| Crystal | Space group | Theory | Result |
|---|---|---|---|
| Ca2Mg2CdO5 | Immm | DFT-PBEsol | volume of the conventional unit cell (20 atoms) 236.4 Å³ |
| trigonal WMoTe4 | P-3m1 | rVV10 | volume of the conventional unit cell 319.2 Å³; number of formula units Z 2 |
| cubic Hg4Te3S | P-43m | Stillinger-Weber (force field) | volume of the conventional unit cell 250.8 Å³; number of formula units Z 1; volume per atom 31.35 Å³ |
| NaNbO3 | P4mm | SCAN | volume of the conventional unit cell (5 atoms) 63.60 Å³ |
| tetragonal NaGaSi2O6 | I4_1/a | DFT-r2SCAN | volume of the conventional unit cell 2187 Å³; number of atoms in the cell 160; volume per atom 13.67 Å³ |
| orthorhombic SF4 | Fdd2 | r2SCAN+D4 | volume of the conventional unit cell (40 atoms) 608.4 Å³; volume per atom 15.21 Å³ |
| tetragonal PbSiGe6 | I-4 | GFN1-xTB (tight binding) | volume of the conventional unit cell 411.3 Å³; number of atoms in the cell 16; volume per atom 25.70 Å³ |
| Ho5NiPb3 | P63/mcm | DFT-r2SCAN | volume of the conventional unit cell (18 atoms) 473.0 Å³ |
| monoclinic HfSnMoTe6 | Pm | r2SCAN+rVV10 | volume of the conventional unit cell (Z = 2) 530.5 Å³ |
| CaCuSi2 | Cmcm | DFT-r2SCAN | volume of the conventional unit cell (16 atoms) 292.9 Å³; volume per atom 18.31 Å³ |
| tetragonal Nb2Pd9Ga | P4/mmm | DFT-r2SCAN | volume of the conventional unit cell 181.1 Å³; number of atoms in the cell 12 |
| orthorhombic VCl4 | I222 | r2SCAN+U+rVV10 | volume of the conventional unit cell 279.9 Å³; number of atoms in the cell 10 |
| tetragonal Mg4Ta2Ni3Pd3 | P4/mmm | DFT-PBEsol | volume of the conventional unit cell 176.2 Å³; number of formula units Z 1 |
| WSe5 | P1 | r2SCAN+rVV10 | volume of the conventional unit cell (72 atoms) 1892 Å³; volume per atom 26.28 Å³ |
| H2SO4 | C2/c | r2SCAN+D4 | volume of the conventional unit cell 296.8 Å³; number of atoms in the cell 28 |
| tetragonal RhNi3Zn4 | P4/mmm | PET-OMat-S (machine-learned potential) | volume of the conventional unit cell (Z = 1) 99.99 Å³; volume per atom 12.50 Å³ |
| transjordanite (Ni2P) | - | DFT-PBE | volume of the conventional unit cell (Z = 3) 100.8 Å³ |
| orthorhombic ZnGa2O4 | Cmcm | HISS | volume of the conventional unit cell (Z = 4) 260.2 Å³; volume per atom 9.291 Å³ |
| LuSc2In2N5 | Imm2 | DFT-r2SCAN | volume of the conventional unit cell 245.6 Å³; number of atoms in the cell 20 |
| tetragonal Sc2MnS4Cl2 | I4/mmm | DFT-PBE | volume of the conventional unit cell (Z = 2) 515.3 Å³ |
| LiRuIn2 | Fm-3m | DFT-PBEsol | volume of the conventional unit cell (16 atoms) 265.3 Å³; volume per atom 16.58 Å³ |
| orthorhombic BiAlPAs | Pmm2 | SevenNet-0 (machine-learned potential) | volume of the conventional unit cell (4 atoms) 109.7 Å³ |
| monoclinic ZrPtSb2Br2 | Pm | rVV10 | volume of the conventional unit cell (6 atoms) 163.3 Å³; volume per atom 27.21 Å³ |
| orthorhombic BaMgAuGa2 | Imm2 | PET-OMAD-S (machine-learned potential) | volume of the conventional unit cell (Z = 2) 230.2 Å³; volume per atom 23.02 Å³ |